First-principles data

crystal  symmetry  theory  result
Zn2HgTe3  I-4m2  PBEsol  Hill-averaged shear modulus GH 20.08 GPa; Hill Young's modulus EH 52.87 GPa; single-crystal elastic constant C11 79.30 GPa; single-crystal elastic constant C12 24.82 GPa
InAlY2N4  Cmmm  PET-OMAD-S (machine-learned potential)  Hill-averaged shear modulus GH 107.6 GPa; Hill Young's modulus EH 262.1 GPa; VRH Poisson's ratio 0.219; aggregate compressional wave velocity VP 6.981 km/s; transverse sound velocity vt of the polycrystalline aggregate 4.189 km/s; Debye temperature derived from elastic moduli 591.0 K
Sr2AsBr  R-3m  SevenNet-l3i5 (machine-learned potential)  Hill-averaged shear modulus GH 14.88 GPa; Hill Young's modulus EH 38.33 GPa; single-crystal elastic constant C11 49.19 GPa; single-crystal elastic constant C12 19.95 GPa; single-crystal elastic constant C13 20.96 GPa; single-crystal elastic constant C33 49.23 GPa
Mg5SrTe5Se  Cm  PET-OMAD-S+D3(BJ) (machine-learned potential)  Hill-averaged shear modulus GH 31.46 GPa; Hill Young's modulus EH 78.66 GPa; largest normal-mode wavenumber at the simulation cell's Brillouin-zone center 277.8 cm^-1; ΔH_mix relative to SrMg5Te6 (C2/m) and SrMg5Se6 (C2/m) 8.116 meV/atom; VRH Poisson's ratio 0.250; aggregate compressional wave velocity VP 4.303 km/s
Cu2Y2Zn2As3P  Cm  PBEsol  Hill-averaged shear modulus GH 31.05 GPa; Hill Young's modulus EH 83.77 GPa; VRH Poisson's ratio 0.349; aggregate compressional wave velocity VP 4.637 km/s; transverse sound velocity vt of the polycrystalline aggregate 2.234 km/s; Debye temperature derived from elastic moduli 282.9 K
Al2Cr3HfC2  P3m1  SevenNet-l3i5 (machine-learned potential)  Hill-averaged shear modulus GH 66.72 GPa; Hill Young's modulus EH 176.3 GPa; single-crystal elastic constant C11 260.3 GPa; single-crystal elastic constant C12 129.7 GPa; single-crystal elastic constant C13 114.4 GPa; single-crystal elastic constant C33 245.6 GPa
MgPbHg6Se8  Pm  PET-OMat-S (machine-learned potential)  Hill-averaged shear modulus GH 8.88 GPa; Hill Young's modulus EH 24.78 GPa; VRH Poisson's ratio 0.395; aggregate compressional wave velocity VP 2.735 km/s; transverse sound velocity vt of the polycrystalline aggregate 1.141 km/s; Debye temperature derived from elastic moduli 121.8 K
CdCu2GeSe2Te2  Fmm2  PET-OMAD-S (machine-learned potential)  Hill-averaged shear modulus GH 19.68 GPa; Hill Young's modulus EH 52.87 GPa; VRH Poisson's ratio 0.344; aggregate compressional wave velocity VP 3.722 km/s; transverse sound velocity vt of the polycrystalline aggregate 1.817 km/s; Debye temperature derived from elastic moduli 207.1 K